Formula	Space group	Method	Result
ordered K₀.₅Na₀.₅MgAs	P4mm	GGA-PBE	unit cell volume (6 atoms) 154.0 Å³
cesium metaphosphate (CsPO₃)	P2₁	r2SCAN+rVV10	volume of the unit cell (Z = 2) 187.6 Å³; volume per atom 18.76 Å³
As₂Br₃Cd₄	Pa3̄	r²SCAN	unit cell volume 2069 Å³; number of atoms in the cell 72
SbB5N6	P-6m2	PBE+D3(BJ)	cell volume V 132.8 Å³; number of atoms in the cell 12; volume per atom 11.07 Å³
AsGa₃P₂	P3m1	PET-MAD-S 1.6 (machine-learned potential)	unit-cell volume 126.3 Å³; number of atoms in the cell 6
AlCuNi₂	Pmmm	HSE06	cell volume 45.49 Å³; number of formula units Z 1
BaMg4Ge3	P4/mmm	r²SCAN	cell volume V 186.8 Å³; number of formula units Z 1
Cu2HgIn2Se3S2	Cm	HSE06	conventional cell volume 486.2 Å³; number of atoms in the cell 20